| Compound | Space group | Theory | Remark | Result |
|---|---|---|---|---|
| Tl₃PO₄ | P6₃ | MACE-MPA-0 (machine-learned potential) | - | unit cell volume 359.0 Å³; number of formula units Z 2 |
| CaCo₂BP | I4mm | r2SCAN | - | unit cell volume (Z = 2) 134.4 Å³ |
| C16H4Cl4P4 | P-1 | r²SCAN+D3(BJ) | - | unit cell volume (Z = 1) 410.0 Å³ |
| CdAsI | P2₁/m | rVV10 | - | unit cell volume 208.4 Å³; number of atoms in the cell 6; volume per atom 34.73 Å³ |
| RbCu3SSe | P3m1 | r²SCAN+SOC | - | unit cell volume (Z = 1) 156.4 Å³ |
| VOsSi | Pnma | r2SCAN | - | unit cell volume (Z = 4) 166.4 Å³; volume per atom 13.87 Å³ |
| TaNi₂Si₂ | Fmmm | PBEsol | - | unit cell volume (Z = 4) 251.8 Å³ |
| MnZn₂ | P4/mmm | LDA | not the ground state | unit cell volume 44.70 Å³; number of formula units Z 1; volume per atom 14.90 Å³ |
| GaAl₅SbAs₅ | P3m1 | GFN1-xTB (tight binding) | - | unit cell volume 271.7 Å³; number of formula units Z 1; volume per atom 22.64 Å³ |
| ZrTaI6 | P-31m | rev-vdW-DF2 | doubtful: the cells may be in different spin or electronic states, so their differences needn't come from the stated change | unit cell volume (Z = 1) 282.6 Å³; volume per atom 35.32 Å³ |
| ZrSCl | Pmmn | r²SCAN+rVV10 | - | unit cell volume 134.2 Å³; number of formula units Z 2 |
| Ga₇P₅Sb₂ | R3m | PBEsol | - | unit cell volume (hexagonal axes) 939.3 Å³; number of atoms in the cell 42; volume per atom 22.37 Å³ |
| K2MgSe2 | Ibam | r²SCAN+rVV10 | - | unit cell volume 607.6 Å³; number of atoms in the cell 20 |
| rutile-type ZrO2 | P42/mnm | PBEsol | - | unit cell volume 76.40 Å³; number of formula units Z 2 |
| HfSnO₄ | I4₁/amd | LDA | - | unit cell volume (Z = 4) 300.5 Å³ |
| Ca₂Sn₂Bi | P4/mbm | r²SCAN+rVV10 | - | unit cell volume 298.6 Å³; number of atoms in the cell 10 |